With r2SCAN, we obtain for BaMg2GaGe (#107) an unsigned quadrupole coupling constant (QCC) of Mg of 3.18 MHz, a Mg NQR frequency ν_NQR (highest line) of 0.936 MHz, a principal EFG component Vzz at the Ga site of 0.98 ×10²¹ V/m², an electric field gradient asymmetry η at the gallium nucleus of 0.00, an unsigned quadrupole coupling constant (QCC) of Ga of 4.05 MHz and a Ga NQR frequency ν_NQR (highest line) of 2.02 MHz.